Simulation summary

Crystal	Symmetry	System	Theory	Remark	Result
In4Rh5Mg	P4/mmm, tetragonal	-	DFT-r2SCAN	-	principal component of the electric field gradient at the magnesium site 0.24 ×10²¹ V/m²; asymmetry parameter of the electric field gradient at Mg 0.00; magnitude of e²qQ/h at the Mg site 1.16 MHz; highest nuclear quadrupole resonance frequency of magnesium 0.349 MHz
Co2ScSi2	I4/mmm, tetragonal	-	DFT-r2SCAN	-	average second-order on-site IFC of Sc atoms 95 N/m; average second-order on-site IFC of Co atoms 250 N/m; average second-order on-site IFC of Si atoms 238 N/m
CuO	P42/mmc, tetragonal	Cu(2p) photoemission peak, reference: copper, in space group 225	DFT-r2SCAN	Divalent Cu's line probably comes out about 2 eV too low, so even the shift's sign may be wrong	initial-state component of the XPS chemical shift 0.32 eV
IrCo	R-3m, rhombohedral	-	DFT-r2SCAN	-	density of electronic states at εF 1.07 per eV per atom
FeNi2Pd5	Pbam	-	DFT-r2SCAN	-	principal component of the electric field gradient at the iron site -1.88 ×10²¹ V/m²; asymmetry parameter of the electric field gradient at Fe 0.47; principal component of the electric field gradient at the nickel site 2.85 ×10²¹ V/m²; asymmetry parameter of the electric field gradient at Ni 0.69; magnitude of e²qQ/h at the Ni site 11.2 MHz; highest nuclear quadrupole resonance frequency of nickel 6.01 MHz
Na3Ag3MnCl8	R-3m	-	r²SCAN+U	-	energy above hull (E_hull) 8 meV/atom; mass density 3.53 g/cm^3
ScK2Si4O10F	I4/m, tetragonal	-	DFT-r2SCAN	-	ratio of bulk modulus to shear modulus 1.83; compressional wave velocity 7.02 km s⁻¹; vt 3.95 km s⁻¹; average sound velocity 4.39 km s⁻¹; Debye temperature (ΘD) 539 K; glass limit of κ_lat 1.4 W/(m·K)
Sb2AsS2	C2/m	Ru substituting for S (3-fold site), 1 in 12	DFT-HSE06	-	calculated maximum bandgap in the neighbourhood of the Fermi energy 0.528 eV; calculated gap between the highest occupied and lowest unoccupied levels 0.528 eV
CoSrO3	Pna21, orthorhombic	-	r²SCAN+U	-	magnitude of e²qQ/h at the Co site 151 MHz; highest nuclear quadrupole resonance frequency of cobalt 31.9 MHz
Fm-3m Ir(111) on I-42m NiSi3P4(102)	-	-	r²SCAN+rVV10	this method failed a lab check: work of separation	ideal work of separation 3.32 J/m2
TaCoTe2	P21/c, monoclinic	double counting: fixed, bands: r2scan, kelvin: 600	r²SCAN+DMFT at 600 K with a fixed double counting	-	magnetic-ion share of the DMFT DOS at the gap edge where that share is smaller (0 if gapless or if a wide band sets the gap) 0.00 %
ordered CuSn0.5Si0.5P2	I-4, tetragonal	-	MACE-MPA-0 (machine-learned potential)	-	ΔHf -0.1 eV/atom
HoRbSe2	R-3m, rhombohedral	-	r²SCAN+rVV10	-	conduction-band density-of-states effective mass 1.3 m_e; NC (300 K) 3.7e+19 cm⁻³; ΔE to next CB 2.45 eV; valence-band hole effective mass 0.69 m_e; valence-band density-of-states effective mass 1.4 m_e; effective density of states in the valence band at 300 K 4.2e+19 cm⁻³
trigonal Co2AlSi2(0001) on a hexagonal CdSe(11-20) substrate	-	-	r²SCAN+rVV10	-	smallest cross-interface atomic separation 2.33 Å; interfacial dipole energy 0.653 eV
SnRb2H5F	I4mm, tetragonal	-	DFT-r2SCAN	-	lowest photon energy hν with α ≥ 10 μm⁻¹ 4.993 eV; reflectance (589 nm) 7.303 %; index of refraction at 589 nm 1.741; imaginary refractive index (589 nm) 0.000; index of refraction at 193 nm 2.239; imaginary refractive index (193 nm) 0.792
Al2Zr3	P4/mbm, tetragonal	-	DFT-r2SCAN	-	mean atomic volume 21 Å³ per atom
In4P3Bi	P-43m	-	DFT-PBEsol	-	lowest optical phonon frequency at Γ (imaginary shown as negative) 44.84 cm^-1; orientation-averaged phonon thermal conductivity at 300 K 7.740 W/(m·K); lattice thermal conductivity (κxx + κyy + κzz)/3 at 300 K with one isotope per element 7.755 W/(m·K)
VCu2NaSe4	P-42m, tetragonal	-	TM	doubtful	directionally averaged hole effective mass (harmonic mean) 0.686 m_e
AuSb	Fm-3m, cubic	-	DFT-r2SCAN	-	DOS at the Fermi level (SOC included) 0.46 per eV per atom
ordered Mg0.5Cd0.25Zn0.25Te	Cm, monoclinic	-0.5% uniaxial strain parallel to [001]	HLE17	-	average electron effective mass 0.19 m_e
C10H15NO2S	P21, monoclinic	-	r²SCAN+rVV10 shifted to the HSE06 gap	-	refractive index n along [010] at λ = 589 nm 1.63; real part of the refractive index at 589 nm with the electric field 15° off the a axis 1.63; index of refraction at 589 nm for light polarized 10° from the c-axis 1.71
CaSbF5	P21/c, monoclinic	-	DFT-r2SCAN	-	bulk elastic modulus 30 GPa
PbCu2Mg3	P4/mmm, tetragonal	-	DFT (LDA)	-	near-Fermi-level density of states (DOS, window half-width ≈ 0.2 eV) 0.310 states/eV per atom
Ac2IrO6	P21/c	-	DFT-r2SCAN	-	ΔHf -2.5 eV/atom